We ran r2SCAN meta-GGA on Ba2RhZn in P21/m and found that its distance to the convex hull is 55 meV per atom, its cohesive energy Ec is 3.04 eV atom⁻¹, its D(EF) is 0.51 per eV per atom, its γ_band is 4.84 mJ/(mol K²) and its D_calc is 5.56 g cm⁻³.
When Cs5NpO5 in C2/m is calculated with r2SCAN+U, the distance to the convex hull is 10 meV per atom, the D(EF) is 0.05 per eV per atom, the γ_band is 1.4 mJ/(mol K²), the D_calc is 4.74 g cm⁻³ and the DOS(EF) (with SOC) is 0.05 per eV per atom.
When RhPt3B in Immm is calculated with r2SCAN meta-GGA, the distance to the convex hull is 97 meV per atom, the cohesive energy Ec is 5.86 eV atom⁻¹, the D(EF) is 0.90 per eV per atom, the γ_band is 10.55 mJ/(mol K²), the D_calc is 16.91 g cm⁻³ and the formation energy E_f calculated with spin–orbit coupling (SOC) is -0.112 eV atom⁻¹.
When AgZnAl2 in P4mm is calculated with r2SCAN meta-GGA, the distance to the convex hull is 45 meV per atom, the cohesive energy Ec is 2.87 eV atom⁻¹, the D(EF) is 0.35 per eV per atom, the γ_band is 3.28 mJ/(mol K²) and the D_calc is 5.94 g cm⁻³.
We ran r2SCAN meta-GGA on PtAuZn2 in Pmmm and found that its distance to the convex hull is 19 meV per atom, its cohesive energy Ec is 3.42 eV atom⁻¹, its D(EF) is 0.26 per eV per atom, its γ_band is 2.44 mJ/(mol K²), its D_calc is 14.6 g cm⁻³ and its formation energy E_f calculated with spin–orbit coupling (SOC) is -0.403 eV atom⁻¹.
When LaPtAl2Si in I4mm is calculated with r2SCAN meta-GGA, the distance to the convex hull is 0.0 meV per atom, the cohesive energy Ec is 5.33 eV atom⁻¹, the D(EF) is 0.25 per eV per atom, the γ_band is 3.00 mJ/(mol K²), the D_calc is 7.08 g cm⁻³ and the formation energy E_f calculated with spin–orbit coupling (SOC) is -1.032 eV atom⁻¹.
We ran r2SCAN meta-GGA on CaRu2B2 in I4/mmm and found that its distance to the convex hull is 0.0 meV per atom, its cohesive energy Ec is 5.83 eV atom⁻¹, its D(EF) is 0.36 per eV per atom, its γ_band is 4.25 mJ/(mol K²) and its D_calc is 5.65 g cm⁻³.
When Mg2Rh3In in P4/mmm is calculated with r2SCAN meta-GGA, the distance to the convex hull is 29 meV per atom, the cohesive energy Ec is 4.22 eV atom⁻¹, the D(EF) is 0.39 per eV per atom, the γ_band is 5.46 mJ/(mol K²) and the D_calc is 8.52 g cm⁻³.
We ran r2SCAN meta-GGA on Ru3Sn7 in Im-3m and found that its distance to the convex hull is 0.0 meV per atom, its cohesive energy Ec is 4.34 eV atom⁻¹, its D(EF) is 0.42 per eV per atom, its γ_band is 9.9 mJ/(mol K²), its D_calc is 9.08 g cm⁻³ and its formation energy E_f calculated with spin–orbit coupling (SOC) is -0.162 eV atom⁻¹.
When Y4Pd6Pt7 in Im-3m is calculated with r2SCAN meta-GGA, the distance to the convex hull is 79 meV per atom, the cohesive energy Ec is 5.61 eV atom⁻¹, the D(EF) is 0.33 per eV per atom, the γ_band is 13.1 mJ/(mol K²), the D_calc is 12.89 g cm⁻³ and the formation energy E_f calculated with spin–orbit coupling (SOC) is -0.833 eV atom⁻¹.
We ran r2SCAN meta-GGA on Sr3In8Sn3 in Immm and found that its distance to the convex hull is 42 meV per atom, its cohesive energy Ec is 2.84 eV atom⁻¹, its D(EF) is 0.34 per eV per atom, its γ_band is 11.3 mJ/(mol K²), its D_calc is 6.29 g cm⁻³ and its formation energy E_f calculated with spin–orbit coupling (SOC) is -0.385 eV atom⁻¹.
We ran r2SCAN meta-GGA on Y2SiS in I41/amd and found that its distance to the convex hull is 17 meV per atom, its cohesive energy Ec is 5.58 eV atom⁻¹, its D(EF) is 0.15 per eV per atom, its γ_band is 1.44 mJ/(mol K²) and its D_calc is 4.24 g cm⁻³.
When Sc4HfGa5 in P4/mmm is calculated with r2SCAN meta-GGA, the distance to the convex hull is 72 meV per atom, the cohesive energy Ec is 4.26 eV atom⁻¹, the D(EF) is 0.58 per eV per atom, the γ_band is 13.8 mJ/(mol K²), the D_calc is 6.36 g cm⁻³ and the formation energy E_f calculated with spin–orbit coupling (SOC) is -0.595 eV atom⁻¹.
When LaMn10Si2 in C2 is calculated with r2SCAN meta-GGA, the distance to the convex hull is 89 meV per atom, the cohesive energy Ec is 3.66 eV atom⁻¹, the D(EF) is 0.75 per eV per atom, the γ_band is 23.0 mJ/(mol K²) and the D_calc is 6.28 g cm⁻³.
When SrCu2GaAl2 in Cmcm is calculated with r2SCAN meta-GGA, the distance to the convex hull is 65 meV per atom, the cohesive energy Ec is 3.61 eV atom⁻¹, the D(EF) is 0.17 per eV per atom, the γ_band is 2.46 mJ/(mol K²) and the D_calc is 5.16 g cm⁻³.
When TiNbFe2 in P4/mmm is calculated with r2SCAN meta-GGA, the distance to the convex hull is 94 meV per atom, the cohesive energy Ec is 5.18 eV atom⁻¹, the D(EF) is 0.84 per eV per atom, the γ_band is 7.96 mJ/(mol K²) and the D_calc is 7.46 g cm⁻³.
We ran r2SCAN meta-GGA on NiSnGe in Pnma and found that its distance to the convex hull is 88 meV per atom, its cohesive energy Ec is 4.02 eV atom⁻¹, its D(EF) is 0.37 per eV per atom, its γ_band is 2.64 mJ/(mol K²), its D_calc is 7.80 g cm⁻³ and its formation energy E_f calculated with spin–orbit coupling (SOC) is -0.086 eV atom⁻¹.
When hcp Pb in P63/mmc is calculated with r2SCAN meta-GGA, the distance to the convex hull is 16 meV per atom, the cohesive energy Ec is 2.80 eV atom⁻¹, the D(EF) is 0.52 per eV per atom, the γ_band is 1.21 mJ/(mol K²), the D_calc is 11.12 g cm⁻³ and the formation energy E_f calculated with spin–orbit coupling (SOC) is 0.009 eV atom⁻¹. Experimentally, Pb (Fm-3m) has a cohesive energy of 2.04 eV per atom (0 K) and a density of 11.34 g/cm³ (at STP). Experimentally, Pb (fcc, Fm-3m) has a Sommerfeld coefficient of 3 mJ/(mol K²).
We ran r2SCAN+rVV10 on La6GaSb2 in P-62m and found that its distance to the convex hull is 1 meV per atom, its cohesive energy Ec is 4.67 eV atom⁻¹, its D(EF) is 0.52 per eV per atom, its γ_band is 11.07 mJ/(mol K²), its D_calc is 6.44 g cm⁻³ and its formation energy E_f calculated with spin–orbit coupling (SOC) is -0.896 eV atom⁻¹.
We ran r2SCAN+rVV10 on Ca2Sc3Bi4 in P21/c and found that its distance to the convex hull is 0.0 meV per atom, its cohesive energy Ec is 3.95 eV atom⁻¹, its D(EF) is 0.41 per eV per atom, its γ_band is 8.64 mJ/(mol K²), its D_calc is 7.07 g cm⁻³ and its formation energy E_f calculated with spin–orbit coupling (SOC) is -0.894 eV atom⁻¹.
We ran r2SCAN meta-GGA on HfTi3Ru4 in Pmmm and found that its distance to the convex hull is 26 meV per atom, its cohesive energy Ec is 6.52 eV atom⁻¹, its D(EF) is 0.23 per eV per atom, its γ_band is 4.32 mJ/(mol K²), its D_calc is 10.01 g cm⁻³ and its formation energy E_f calculated with spin–orbit coupling (SOC) is -0.820 eV atom⁻¹.
We ran r2SCAN meta-GGA on Sc8CoAg2 in Cm and found that its distance to the convex hull is 91 meV per atom, its cohesive energy Ec is 3.96 eV atom⁻¹, its D(EF) is 0.71 per eV per atom, its γ_band is 18.4 mJ/(mol K²) and its D_calc is 4.39 g cm⁻³.
We ran r2SCAN meta-GGA on Zr2Zn15Al2 in R-3m and found that its distance to the convex hull is 43 meV per atom, its cohesive energy Ec is 2.31 eV atom⁻¹, its D(EF) is 0.26 per eV per atom, its γ_band is 11.6 mJ/(mol K²) and its D_calc is 7.14 g cm⁻³.
We ran r2SCAN meta-GGA on LiCaGe in Pnma and found that its distance to the convex hull is 70 meV per atom, its cohesive energy Ec is 3.04 eV atom⁻¹, its D(EF) is 0.58 per eV per atom, its γ_band is 4.11 mJ/(mol K²) and its D_calc is 3.08 g cm⁻³.
When Zr3NiRhPdAl3 in P-6 is calculated with r2SCAN meta-GGA, the distance to the convex hull is 0.0 meV per atom, the cohesive energy Ec is 5.48 eV atom⁻¹, the D(EF) is 0.38 per eV per atom, the γ_band is 8.01 mJ/(mol K²) and the D_calc is 6.80 g cm⁻³.
When Sc4GaSbO in Cmcm is calculated with r2SCAN meta-GGA, the distance to the convex hull is 81 meV per atom, the cohesive energy Ec is 4.93 eV atom⁻¹, the D(EF) is 0.57 per eV per atom, the γ_band is 9.38 mJ/(mol K²), the D_calc is 4.76 g cm⁻³ and the formation energy E_f calculated with spin–orbit coupling (SOC) is -1.451 eV atom⁻¹.
When LaCu2GaSi in P4/nmm is calculated with r2SCAN meta-GGA, the distance to the convex hull is 0.0 meV per atom, the cohesive energy Ec is 4.41 eV atom⁻¹, the D(EF) is 0.40 per eV per atom, the γ_band is 4.70 mJ/(mol K²) and the D_calc is 6.87 g cm⁻³.
When PdGa2 in Cmce is calculated with r2SCAN meta-GGA, the distance to the convex hull is 36 meV per atom, the cohesive energy Ec is 3.68 eV atom⁻¹, the D(EF) is 0.31 per eV per atom, the γ_band is 2.16 mJ/(mol K²) and the D_calc is 8.11 g cm⁻³.
We ran r2SCAN meta-GGA on ZrTaC2 in P4/mmm and found that its distance to the convex hull is 49 meV per atom, its cohesive energy Ec is 8.07 eV atom⁻¹, its D(EF) is 0.27 per eV per atom, its γ_band is 2.56 mJ/(mol K²), its D_calc is 10.27 g cm⁻³ and its formation energy E_f calculated with spin–orbit coupling (SOC) is -0.844 eV atom⁻¹.
We ran r2SCAN meta-GGA on Rh6In5Al in Cmmm and found that its distance to the convex hull is 35 meV per atom, its cohesive energy Ec is 4.61 eV atom⁻¹, its D(EF) is 0.54 per eV per atom, its γ_band is 15.2 mJ/(mol K²) and its D_calc is 10.57 g cm⁻³.
When ordered NiTe0.5Se0.5 in R3m is calculated with r2SCAN meta-GGA, the distance to the convex hull is 99 meV per atom, the cohesive energy Ec is 3.70 eV atom⁻¹, the D(EF) is 0.62 per eV per atom, the γ_band is 2.92 mJ/(mol K²), the D_calc is 6.67 g cm⁻³ and the formation energy E_f calculated with spin–orbit coupling (SOC) is -0.170 eV atom⁻¹.
We ran r2SCAN meta-GGA on Sr2IrPt3As4 in P-4m2 and found that its distance to the convex hull is 130 meV per atom, its cohesive energy Ec is 4.69 eV atom⁻¹, its D(EF) is 0.66 per eV per atom, its γ_band is 15.5 mJ/(mol K²), its D_calc is 10.55 g cm⁻³ and its formation energy E_f calculated with spin–orbit coupling (SOC) is -0.750 eV atom⁻¹.